Calculated properties

According to r2SCAN+SOC, mobile electrons in RbSbBrF3 (P-1) has a Seebeck coefficient at 600 K (doping 1e+18 per cm³) of -617 μV/K, a Seebeck coefficient at 600 K (doping 1e+19 per cm³) of -420 μV/K, a Seebeck coefficient at 600 K (doping 1e+20 per cm³) of -232 μV/K and a Seebeck coefficient at 600 K (doping 1e+21 per cm³) of -86 μV/K.

According to r2SCAN+SOC, Ba2SrB2S6 (C2/m) has a r2SCAN gap with the coupling of 2.48 eV.

According to r²SCAN, the La-Y-Cu-Sn compound LaYCu4Sn4 (P4mm) has a mean Bader basin volume (La) of 23.3 Å³, a mean Bader basin volume (Y) of 17.8 Å³, a mean Bader basin volume (Cu) of 16.9 Å³ and a mean Bader basin volume (Sn) of 25.0 Å³.

According to r²SCAN, Cr8Mn (I4/mmm) has an electrons per atom (filled shells, Cr 3d) of 5.0, a band centre from the Fermi level (filled shells, Cr 3d) of -2.73 eV, an electrons per atom (filled shells, Mn 3d) of 5.6 and a band centre from the Fermi level (filled shells, Mn 3d) of -3.54 eV.